Simulation summary

According to RPBE, the (100) face of La4ZnTe3 (space group #221) has an adsorption energy of whole N2 in RPBE of -1.25 eV.

According to RPBE, the (10-12) surface of Zr2Ni3Ga (space group P63/mmc) has an adsorption energy of whole N2 in RPBE of -0.68 eV.